{"formula": "Ba5Mg4Zn4", "sg": "I4/m", "xc": "DFT (r2SCAN)", "bulk modulus B0 [GPa]": 23}
{"formula": "trigonal SrMg2Bi2(0001)/cubic Cs2ZrCl6(111) interface", "xc": "r²SCAN+rVV10", "work of separation [J m⁻²]": 0.256, "shortest distance across the interface [Å]": 2.71, "interface dipole potential [eV]": 0.743}
{"formula": "MgBiS2I", "sg": "C2/m", "xc": "hybrid DFT (HSE06)", "calculated Eg (direct) [eV]": 2.578}
{"formula": "YAM (YAM)", "case": "Y-site vacancy (V_{Y}), site 4e at 0.34 0.13 0.94", "xc": "hybrid DFT (HSE06)", "remark": "further charges may be stable", "trap level Et − Ev (+2/+1) [eV]": 0.97, "trap depth Ec − Et (+2/+1) [eV]": 5.06, "trap level Et − Ev (+1/0) [eV]": 1.64, "trap depth Ec − Et (+1/0) [eV]": 4.40, "trap level Et − Ev (0/-3) [eV]": 1.78, "trap depth Ec − Et (0/-3) [eV]": 4.25}
{"formula": "CsAgZrS3", "sg": "P21/m", "xc": "r²SCAN+rVV10", "electron mass parallel to the b-axis [m₀]": 0.45, "effective mass of conduction electrons along a direction inclined 9° to the reciprocal lattice vector a* [m₀]": 1.7, "effective electron mass at 9° to the c direction [m₀]": 3.9}
{"formula": "RbNaCa2I6", "sg": "R3", "xc": "r²SCAN+rVV10", "energy above the convex hull [meV per atom]": 51, "cohesive energy Ec [eV/atom]": 3.22, "mass per unit volume [g cm⁻³]": 3.78, "spin-orbit-corrected formation energy per atom [eV/atom]": -1.691}
{"formula": "LaRh2Al2", "sg": "I4/mmm", "xc": "DFT (r2SCAN)", "5d orbital population per La atom (occupied states)": 2.0, "centroid of the occupied La 5d PDOS (EF = 0) [eV]": -2.59, "4f orbital population per La atom (occupied states)": 0.2, "centroid of the occupied La 4f PDOS (EF = 0) [eV]": -2.06, "4d orbital population per Rh atom (occupied states)": 8.5, "centroid of the occupied Rh 4d PDOS (EF = 0) [eV]": -2.69}
{"formula": "Cr5B3", "sg": "I4/mcm", "xc": "r²SCAN+D4", "cell length a [Å]": 5.395, "c-axis length [Å]": 9.832, "measured": "a = 5.46 Å (Cr5B3 type)"}
{"formula": "Si channel with a Hf0.5Si0.5O1.22N0.52 dielectric", "xc": "dielectric-dependent PBE0", "remark": "a learned potential made the glass; this method failed its lab check", "calculated insulator band gap [eV]": 5.489}
{"formula": "Hg0.114Zn0.886Se", "sg": "F-43m", "case": "statistically disordered mixed crystal", "xc": "r²SCAN+rVV10", "mean atomic volume [Å3/atom]": 23}
{"formula": "Ba5Pd2Sn", "sg": "I4/mcm", "xc": "DFT (r2SCAN)", "volume scaling exponent of the magnetic moment": 1.55, "bulk modulus B [GPa]": 24.9}
{"formula": "crystalline Ti3Pt on amorphous Al2O3 with 4.5 O/nm² between them", "xc": "DFT (r2SCAN)", "remark": "a learned potential made the glass", "Φm,vac (separated metal slab) [eV]": 3.916, "unrelaxed work of separation [J m⁻²]": 3.037}
{"formula": "SrAg2SiS4", "sg": "I222", "case": "N atom occupying a S lattice site (N_{S})", "xc": "hybrid DFT (HSE06)", "trap level Et − Ev (0/-1) [eV]": 0.04, "trap depth Ec − Et (0/-1) [eV]": 1.67}
{"formula": "Ca3Ni2Rh2As4", "sg": "P-3m1", "xc": "DFT (r2SCAN)", "small-sphere absorption in water over the 400–700 nm range [μm²/μm³]": 25, "small-sphere absorption in water over the 700–1350 nm range [μm²/μm³]": 8.9}
{"formula": "K2Sn2Si2O7", "sg": "P-3m1", "case": "at 600 K", "xc": "DFT (r2SCAN)", "cubic anharmonicity of the forces at classical thermal amplitudes as a percentage of the harmonic term": 22, "4ph percentage of the scattering rate of heat-carrying modes": 22, "percent of lattice heat conduction due to interband phonon tunneling": 18}
{"formula": "Ca2Ir3Ga", "sg": "R-3m", "xc": "DFT (r2SCAN)", "Fermi-level DOS including spin-orbit effects [per eV per atom]": 0.85}